1. Al5Ir4Ti (P4/mmm, no. 123): DFT (r2SCAN) ΔE_hull 63 meV/atom, cohesive energy (E_coh) 6.03 eV per atom, DOS(EF) 0.21 per eV per atom, band-structure Sommerfeld coefficient γ_band 5.0 mJ/(mol K²), calculated density 11.3 g/cm3, formation enthalpy with spin-orbit coupling -0.898 eV per atom
2. Y3MgCo2 (P4/mmm): DFT (r2SCAN) ΔE_hull 0.0 meV/atom, cohesive energy (E_coh) 4.05 eV per atom, DOS(EF) 0.44 per eV per atom, band-structure Sommerfeld coefficient γ_band 6.24 mJ/(mol K²), calculated density 5.03 g/cm3
3. AlMo3V2 (C2/m, no. 12): DFT (r2SCAN) ΔE_hull 85 meV/atom, cohesive energy (E_coh) 5.11 eV per atom, DOS(EF) 0.72 per eV per atom, band-structure Sommerfeld coefficient γ_band 10.14 mJ/(mol K²), calculated density 7.84 g/cm3
4. In2Rh3Nb (P4/mmm, no. 123): DFT (r2SCAN) ΔE_hull 43 meV/atom, cohesive energy (E_coh) 5.08 eV per atom, DOS(EF) 0.51 per eV per atom, band-structure Sommerfeld coefficient γ_band 7.20 mJ/(mol K²), calculated density 10.78 g/cm3
5. CrB-type YSi (Cmcm): DFT (r2SCAN) ΔE_hull 0.0 meV/atom, cohesive energy (E_coh) 5.29 eV per atom, DOS(EF) 0.48 per eV per atom, band-structure Sommerfeld coefficient γ_band 2.24 mJ/(mol K²), calculated density 4.47 g/cm3 [experiment: density 4.53 g/cm³ (X-ray)]
6. fcc Tm: DFT (r2SCAN) ΔE_hull 77 meV/atom, DOS(EF) 1.49 per eV per atom, band-structure Sommerfeld coefficient γ_band 3.52 mJ/(mol K²), calculated density 9.33 g/cm3 [experiment: Tm (P63/mmc): Sommerfeld coefficient 19.7 mJ/(mol K²) (low-temperature specific heat), density 9.332 g/cm³ (293 K)]
7. CuNbSi2 (P4/nmm, no. 129): DFT (r2SCAN) ΔE_hull 0.0 meV/atom, cohesive energy (E_coh) 5.37 eV per atom, DOS(EF) 0.15 per eV per atom, band-structure Sommerfeld coefficient γ_band 1.44 mJ/(mol K²), calculated density 6.32 g/cm3
8. NiY5S4 (C2/m, no. 12): DFT (r2SCAN) ΔE_hull 22 meV/atom, cohesive energy (E_coh) 5.60 eV per atom, DOS(EF) 0.50 per eV per atom, band-structure Sommerfeld coefficient γ_band 11.7 mJ/(mol K²), calculated density 4.88 g/cm3
9. Au4YCa (Amm2, no. 38): DFT (r2SCAN) ΔE_hull 109 meV/atom, cohesive energy (E_coh) 4.05 eV per atom, DOS(EF) 0.50 per eV per atom, band-structure Sommerfeld coefficient γ_band 7.14 mJ/(mol K²), calculated density 11.83 g/cm3, formation enthalpy with spin-orbit coupling -0.725 eV per atom
10. Zn3Ni2Y2 (C2/m, no. 12): DFT (r2SCAN) ΔE_hull 1 meV/atom, cohesive energy (E_coh) 3.57 eV per atom, DOS(EF) 0.49 per eV per atom, band-structure Sommerfeld coefficient γ_band 8.12 mJ/(mol K²), calculated density 6.81 g/cm3
11. FeRhO4 (P21/c): r²SCAN+U ΔE_hull 80 meV/atom, DOS(EF) 0.28 per eV per atom, band-structure Sommerfeld coefficient γ_band 4.02 mJ/(mol K²), calculated density 6.00 g/cm3
12. Zr6MgO12 (R-3, no. 148): DFT (r2SCAN) ΔE_hull 66 meV/atom, cohesive energy (E_coh) 7.19 eV per atom, DOS(EF) 0.20 per eV per atom, band-structure Sommerfeld coefficient γ_band 8.7 mJ/(mol K²), calculated density 5.68 g/cm3
13. Al2Ru2LaB (P4/mmm, no. 123): DFT (r2SCAN) ΔE_hull 0.0 meV/atom, cohesive energy (E_coh) 5.67 eV per atom, DOS(EF) 0.32 per eV per atom, band-structure Sommerfeld coefficient γ_band 4.56 mJ/(mol K²), calculated density 6.68 g/cm3
14. RuIrSb6 (C2/m): r²SCAN+rVV10 ΔE_hull 43 meV/atom, cohesive energy (E_coh) 4.14 eV per atom, DOS(EF) 0.62 per eV per atom, band-structure Sommerfeld coefficient γ_band 11.60 mJ/(mol K²), calculated density 8.48 g/cm3, formation enthalpy with spin-orbit coupling -0.258 eV per atom
15. Co5NbSc2Si2 (P4/mbm, no. 127): DFT (r2SCAN) ΔE_hull 82 meV/atom, cohesive energy (E_coh) 5.19 eV per atom, DOS(EF) 0.34 per eV per atom, band-structure Sommerfeld coefficient γ_band 8.0 mJ/(mol K²), calculated density 6.50 g/cm3
16. SnZrGe (Cmcm, no. 63): DFT (r2SCAN) ΔE_hull 99 meV/atom, cohesive energy (E_coh) 4.76 eV per atom, DOS(EF) 0.25 per eV per atom, band-structure Sommerfeld coefficient γ_band 1.80 mJ/(mol K²), calculated density 7.59 g/cm3, formation enthalpy with spin-orbit coupling -0.486 eV per atom
17. CaPdCd2 (Pnma): DFT (r2SCAN) ΔE_hull 0.0 meV/atom, cohesive energy (E_coh) 2.61 eV per atom, DOS(EF) 0.48 per eV per atom, band-structure Sommerfeld coefficient γ_band 4.52 mJ/(mol K²), calculated density 6.90 g/cm3
18. In2Fe3La12 (I4/mmm, no. 139): DFT (r2SCAN) ΔE_hull 101 meV/atom, cohesive energy (E_coh) 3.96 eV per atom, DOS(EF) 0.89 per eV per atom, band-structure Sommerfeld coefficient γ_band 35.7 mJ/(mol K²), calculated density 6.29 g/cm3
19. Hf2Mn3Al (P63/mmc): DFT (r2SCAN) ΔE_hull 2 meV/atom, cohesive energy (E_coh) 4.62 eV per atom, DOS(EF) 0.65 per eV per atom, band-structure Sommerfeld coefficient γ_band 9.18 mJ/(mol K²), calculated density 9.34 g/cm3, formation enthalpy with spin-orbit coupling -0.293 eV per atom
20. InAu3Mg (Cm, no. 8): DFT (r2SCAN) ΔE_hull 54 meV/atom, cohesive energy (E_coh) 3.22 eV per atom, DOS(EF) 0.23 per eV per atom, band-structure Sommerfeld coefficient γ_band 2.70 mJ/(mol K²), calculated density 13.21 g/cm3, formation enthalpy with spin-orbit coupling -0.352 eV per atom
21. Pd2BaSi (R-3m, no. 166): DFT (r2SCAN) ΔE_hull 42 meV/atom, cohesive energy (E_coh) 4.44 eV per atom, DOS(EF) 0.54 per eV per atom, band-structure Sommerfeld coefficient γ_band 5.08 mJ/(mol K²), calculated density 6.93 g/cm3
22. NbCoPt2 (P4/mmm): DFT (r2SCAN) ΔE_hull 111 meV/atom, cohesive energy (E_coh) 6.10 eV per atom, DOS(EF) 0.50 per eV per atom, band-structure Sommerfeld coefficient γ_band 4.72 mJ/(mol K²), calculated density 15.38 g/cm3, formation enthalpy with spin-orbit coupling -0.462 eV per atom
23. Sr3Au2Sb2 (C2/m): r²SCAN+rVV10 ΔE_hull 79 meV/atom, cohesive energy (E_coh) 3.68 eV per atom, DOS(EF) 0.43 per eV per atom, band-structure Sommerfeld coefficient γ_band 7.14 mJ/(mol K²), calculated density 7.15 g/cm3, formation enthalpy with spin-orbit coupling -0.963 eV per atom
24. Bi2Y2O7 (Fd-3m, no. 227): DFT (r2SCAN) ΔE_hull 146 meV/atom, cohesive energy (E_coh) 5.22 eV per atom, DOS(EF) 0.55 per eV per atom, band-structure Sommerfeld coefficient γ_band 14.3 mJ/(mol K²), calculated density 7.42 g/cm3, formation enthalpy with spin-orbit coupling -2.163 eV per atom
25. Zn5AgCa (Pnma, no. 62): DFT (r2SCAN) ΔE_hull 0.0 meV/atom, cohesive energy (E_coh) 2.00 eV per atom, DOS(EF) 0.22 per eV per atom, band-structure Sommerfeld coefficient γ_band 3.64 mJ/(mol K²), calculated density 6.76 g/cm3
26. AgRaO2 (P4/mmm, no. 123): DFT (r2SCAN) ΔE_hull 0.0 meV/atom, cohesive energy (E_coh) 4.01 eV per atom, DOS(EF) 0.15 per eV per atom, band-structure Sommerfeld coefficient γ_band 1.44 mJ/(mol K²), calculated density 8.51 g/cm3, formation enthalpy with spin-orbit coupling -1.510 eV per atom
27. PdSr2Ba (Cmcm, no. 63): r²SCAN+rVV10 ΔE_hull 22 meV/atom, cohesive energy (E_coh) 2.96 eV per atom, DOS(EF) 0.50 per eV per atom, band-structure Sommerfeld coefficient γ_band 4.76 mJ/(mol K²), calculated density 4.27 g/cm3
28. TmHg (Pm-3m): DFT (r2SCAN) (remark: 4f levels left out) ΔE_hull 0.0 meV/atom, DOS(EF) 0.57 per eV per atom, band-structure Sommerfeld coefficient γ_band 2.68 mJ/(mol K²), calculated density 12.74 g/cm3, formation enthalpy with spin-orbit coupling -0.610 eV per atom
29. Zn5Ag7Sr (Imm2, no. 44): DFT (r2SCAN) ΔE_hull 9 meV/atom, cohesive energy (E_coh) 2.39 eV per atom, DOS(EF) 0.31 per eV per atom, band-structure Sommerfeld coefficient γ_band 9.5 mJ/(mol K²), calculated density 8.52 g/cm3
30. Zn3Pd4Sr2Ge (P-4m2, no. 115): DFT (r2SCAN) ΔE_hull 72 meV/atom, cohesive energy (E_coh) 3.44 eV per atom, DOS(EF) 0.50 per eV per atom, band-structure Sommerfeld coefficient γ_band 11.7 mJ/(mol K²), calculated density 7.33 g/cm3
31. La5RuTe4 (I4/m): r²SCAN+rVV10 ΔE_hull 15 meV/atom, cohesive energy (E_coh) 5.30 eV per atom, DOS(EF) 0.86 per eV per atom, band-structure Sommerfeld coefficient γ_band 20.2 mJ/(mol K²), calculated density 6.58 g/cm3, formation enthalpy with spin-orbit coupling -1.512 eV per atom
32. TaSeS (R3m): r²SCAN+rVV10 ΔE_hull 4 meV/atom, DOS(EF) 0.52 per eV per atom, band-structure Sommerfeld coefficient γ_band 3.69 mJ/(mol K²), calculated density 7.74 g/cm3, formation enthalpy with spin-orbit coupling -1.069 eV per atom